Simulation summary

| crystal | space group | case | functional | remark | result |
|---|---|---|---|---|---|
| WFeRh2 | P4/mmm | - | DFT-r2SCAN | - | calculated E<sub>g</sub> 0.00 eV |
| TiNa<sub>2</sub>K<sub>3</sub>F<sub>9</sub> | P-3m1, no. 164 | - | DFT-r2SCAN | - | density-of-states mass of conduction electrons 32 mₑ; N<sub>C</sub> (300 K) 4.5e+21 cm⁻³; CB1–CB2 separation 0.00 eV; effective mass of holes 7.2 mₑ; m<sub>dh</sub>* 19 mₑ; effective density of states for holes at T = 300 K 2e+21 cm⁻³ |
| tetragonal ZnGeAs<sub>2</sub> (110)/pyrochlore La<sub>2</sub>Zr<sub>2</sub>O<sub>7</sub> (110) junction | - | - | r²SCAN+rVV10 | - | work of interfacial separation 0.77 J m-2; closest atomic contact across the interface 1.85 Å; interfacial dipole energy 1.74 eV |
| HgBeS<sub>2</sub> | P-4m2, no. 115 | substitutional Al on the Be site, site fraction 1/8 | r²SCAN+SOC | doubtful: it includes the strain energy of another functional's geometry | substitution energy 0.70 eV |